Crystal & Space group & System & Theory & Remark & Result \\
\hline
CuV4O10 & C2/m & - & r²SCAN & - & atomic volume 12.0 Å³/atom \\
Sr$_2$Co(SeO$_3$)$_3$ & P$\bar{1}$, no. 2 & - & r²SCAN+U & - & electron effective mass m$_e$* (3° off the b-axis) 18 m_0; electron mass 19° off the [101] direction 36 m_0 \\
Co$_{4}$Ir$_{2}$WMo & Amm2 & periodic 1/1 multilayer & r²SCAN & - & theoretical density 14.70 g/cm3; average nearest-neighbor distance ⟨d$_{NN}$⟩ 2.570 Å; unit cell dimension a 4.222 Å; lattice constant b 5.295 Å; lattice parameter c 9.097 Å; mean interatomic distance between tungsten and its 12 nearest neighbouring atoms 2.622 Å \\
CePd2Si2 & I4/mmm & - & r²SCAN & - & imaginary part of the dielectric constant due to interband transitions at 3 eV 7.5; imaginary part of the dielectric constant due to interband transitions at 5 eV 8.2 \\
SrCaTe$_4$ & P4/nbm, no. 125 & under uniaxial strain of +1.6% in the [110] direction & PBEsol & - & atomic volume 32.0 Å³/atom \\
(10$\bar{1}$0)-oriented MgZn2-type TiZn$_2$ surface & - & terminated by a half-occupied layer of Zn, with 2 Zn and Ti$_2$Zn beneath & r²SCAN & - & μ$_{loc}$ (topmost Ti atoms) 1.14 Bohr magnetons \\
MnSc$_2$S$_2$Se$_2$ & P1, no. 1 & - & r²SCAN+rVV10 & - & largest on-site spin moment 4.308 Bohr magnetons \\
Mg$_{14}$ZnSb & Amm2, no. 38 & - & r²SCAN & - & intensity reflection coefficient at 450 nm 86 %; intensity reflection coefficient at 550 nm 86 %; intensity reflection coefficient at 633 nm 85 %; intensity reflection coefficient at 650 nm 85 % \\
ScIrH3 & Cmcm & - & r²SCAN & - & intensity reflection coefficient at 450 nm 43 %; intensity reflection coefficient at 550 nm 34 %; intensity reflection coefficient at 633 nm 40 %; intensity reflection coefficient at 650 nm 41 % \\
La$_3$Ag$_4$Zn$_4$ & Immm, no. 71 & - & r²SCAN & - & intensity reflection coefficient at 450 nm 58 %; intensity reflection coefficient at 550 nm 64 %; intensity reflection coefficient at 633 nm 66 %; intensity reflection coefficient at 650 nm 67 % \\
NbV2Se4 & C2/m & - & r²SCAN & - & m$_h$* (30° from c*) 0.84 m_0; hole effective mass along b 0.87 m_0; effective mass of holes at an angle of 11° to [10$\bar{1}$] 2.3 m_0 \\
Cd$_2$SnSiP$_4$ & I$\bar{4}$, no. 82 & (110) biaxial strain, ε = -2.4% & PBEsol & - & lowest zone-center optical phonon frequency (negative if imaginary) 54.74 cm⁻¹ \\
CaCuO2 & Cmmm & at 600 K & r²SCAN & - & lattice thermal conductivity (κ$_l$) along [100] 3.4 W m-1 K-1; lattice thermal conductivity along [010] 3.8 W m-1 K-1; c-axis lattice thermal conductivity 3.3 W m-1 K-1 \\
CdSnI$_6$ & R3, no. 146 & - & r²SCAN+rVV10 & - & theoretical density 5.33 g/cm3; signed distance to the hull of all other phases (positive above) 29 meV atom⁻¹; cohesion energy 2.18 eV per atom \\
Ba2PbCeO6 & P21/c & - & r²SCAN & - & principal component of the electric field gradient at the cerium site -2.40 ×10²¹ V/m²; η of the EFG at Ce 0.91 \\
Ba$_2$CaV$_2$O$_8$ & R$\bar{3}$m, no. 166 & - & r²SCAN & has imaginary modes & lowest phonon frequency ω$_{min}$ (imaginary shown as negative) -84 cm⁻¹; maximum phonon wavenumber 1013 cm⁻¹; highest LO phonon frequency at Γ 1013 cm⁻¹ \\